Computed values

Within DFT-HSE06, GaLiNa2Sb2 (space group Ibam, No. 72) is found to have a calculated Eg^dir of 0.54 eV and a calculated fundamental gap including spin–orbit effects of 0.00 eV.
Within DFT-r2SCAN, PbRb2Te3O12 (space group R-3m, No. 166) is found to have a calculated Eg^dir of 1.43 eV and a calculated fundamental gap including spin–orbit effects of 1.37 eV.